{"formula": "InCu2", "sg": "C2/c", "case": "biaxially strained by +2.4% in the (010) plane", "xc": "PBEsol", "computed band gap [eV]": 0.00}
{"formula": "Zn4Pt2Ni3", "sg": "C2/m", "xc": "r2SCAN", "states at the Fermi level [per eV per atom]": 0.47}
{"formula": "amorphous Ta2O5", "case": "As on Ta's site, mean over sites", "xc": "r2SCAN", "remark": "the same calculation in HSE06 failed its lab check; a learned potential made the glass", "transition level above valence band (+1/0) [eV]": 0.30, "transition level above valence band (0/-1) [eV]": 2.84, "transition level above valence band (-1/-2) [eV]": 1.43, "transition level above valence band (0/-2) [eV]": 2.13}
{"formula": "Zn4La3Ge2", "sg": "C2/m", "xc": "r2SCAN", "elastic constant (C46) [GPa]": -1.4}
{"formula": "BaPd2Al", "sg": "P63/mmc", "xc": "PBEsol", "lowest optical phonon at the zone centre (negative if imaginary) [cm⁻¹]": 30.80, "resistivity from phonons at 300 K (in the basal plane) [μΩ cm]": 17.74, "resistivity from phonons at 300 K (along c) [μΩ cm]": 91.15, "electron-phonon coupling constant λ": 0.345, "electrons' mean free path at 300 K [nm]": 7.171}
{"formula": "Pb0.75Ni0.25S", "sg": "Fm-3m", "case": "statistically disordered mixed crystal", "xc": "r²SCAN+rVV10", "remark": "The cell didn't keep the structure that is given, since its atoms lie 0.40 Å (rms) from their sites, so its values are those of a distorted form", "mean sizes of spin moments in atomic spheres (Ni) [μB]": 1.23, "mean sizes of spin moments in atomic spheres (S) [μB]": 0.07}
{"formula": "La3Ga5SnO14", "sg": "P321", "case": "Al on Sn's site", "xc": "r²SCAN with HSE06 band edges", "remark": "further charges may be stable; By its imaginary polar vibration the perfect crystal would distort at 0 K, and these numbers are for the undistorted form", "transition level above valence band (0/-1) [eV]": 1.48, "transition level below conduction band (0/-1) [eV]": 3.69}
{"formula": "GaAu6Ag5", "sg": "Immm", "xc": "r2SCAN", "formation energy [eV/atom]": -0.08}
{"formula": "I4/mcm Ta2B(101) on P63/m Si3N4(10-10)", "xc": "r²SCAN+rVV10", "shortest distance across [Å]": 2.00, "interface dipole [eV]": -1.11}
{"formula": "AlGa4InP6", "sg": "P3m1", "xc": "GFN1-xTB (tight binding)", "remark": "without LO-TO splitting", "highest zone-center phonon [cm-1]": 398}
{"formula": "PdBa2S", "sg": "Imma", "xc": "LDA", "remark": "doubtful: it includes the strain energy of another functional's geometry", "formation energy [eV/atom]": -1.31}
{"formula": "SnMo5Ta6", "sg": "Immm", "xc": "r2SCAN", "nearest neighbours (Ta–Mo) [Å]": 2.75, "nearest neighbours (Ta–Sn) [Å]": 2.88}